## F$_{8}$Li$_{2}$Ni$_{3}$ (space group C2/m)
Meep, on r²SCAN+U with the gap of HSE06 results
wire-grid polarizer extinction ratio at 193 nm: 0.4 dB
wire-grid polarizer transmittance at 193 nm: 94 %

## antimony trioxide (space group Pccn), gap: G0W0, wavelength: 193, period: 100, width: 30, height: 150
Meep, on r²SCAN+rVV10 with the gap of G0W0 from r²SCAN results
wire-grid polarizer extinction ratio at 193 nm: 36.6 dB
wire-grid polarizer transmittance at 193 nm: 22 %